Calculated properties

Task: estimate the MACE-MPA-0 (machine-learned potential) result for CdBeSSe [No. 156].
Answer: min. optical phonon freq. at Γ (imag. as negative) 90.25 cm-1

Task: estimate the r²SCAN result for NbTaHfC$_{2}$ [No. 44].
Answer: min. optical phonon freq. at Γ (imag. as negative) 121.9 cm-1

Q: What does Stillinger-Weber (force field) give for Cd4S3Se [Pmm2]?
A: The min. optical phonon freq. at Γ (imag. as negative) is 86.25 cm-1.

Task: estimate the HSE result for Y$_{2}$SiS [No. 166].
Answer: min. optical phonon freq. at Γ (imag. as negative) 132.4 cm-1

Q: What does HSE give for stannite-type silver zinc tin sulfide (ε$_{biax}$ = +0.5% in the (001) plane)?
A: The min. optical phonon freq. at Γ (imag. as negative) is 49.87 cm-1.

Task: estimate the HSE result for ZrPtIn [P-62m].
Answer: min. optical phonon freq. at Γ (imag. as negative) 73.69 cm-1

Task: estimate the r2SCAN+D3(BJ) result for TeAsI [No. 186].
Answer: min. optical phonon freq. at Γ (imag. as negative) 19.28 cm-1

Q: What does r²SCAN give for ordered In$_{0.5}$Ga$_{0.25}$Al$_{0.25}$As$_{0.75}$P$_{0.25}$ [No. 8] (+2% biaxial (001) strain at constant perpendicular cell length)?
A: The min. optical phonon freq. at Γ (imag. as negative) is 56.43 cm-1.